tetragonal V3O4 (I41md, No. 109) (transition: Néel) was studied in HSE06 fit to orders, Monte Carlo, where its Néel temperature T_N from a fit to HSE06 energies of magnetic orderings equals 319 K. Within HSE06 fit to orders, Monte Carlo, tetragonal AgFe2GaTe4 (I-42m, No. 121) (remark: classical, and 310 K with the quantum factor) is found to have a Néel temperature T_N from a fit to HSE06 energies of magnetic orderings of 207 K.